Q: What does DFT (r2SCAN) give for the magnesium nickel gallium oxide Mg2Ni3GaO8 [C2/m, monoclinic]?
A: The ρ_calc is 5.00 g/cm3, the cohesive energy (E_coh) is 4.87 eV atom⁻¹ and the Fermi-level density of states is 0.04 per eV per atom.

Task: estimate the MACE-MPA-0 (machine-learned potential) result for the cesium tantalum oxide Cs3TaO8 [I-42m, tetragonal].
Answer: ΔEf -1.62 eV atom⁻¹

Task: estimate the r²SCAN+U result for the barium neodymium iron oxide BaNdFe2O5 [P4/mmm, tetragonal].
Answer: ρ_calc 6.56 g/cm3 and energy above the lowest-energy combination of other phases 16 meV atom⁻¹

Q: What does DFT (PBEsol) give for the magnesium beryllium nitride MgBe2N2 [P-3m1, trigonal] (under uniaxial strain of +0.5% in the [0001] direction) (remark: without LO-TO splitting)?
A: The maximum zone-center phonon frequency (no LO-TO splitting) is 780 cm-1.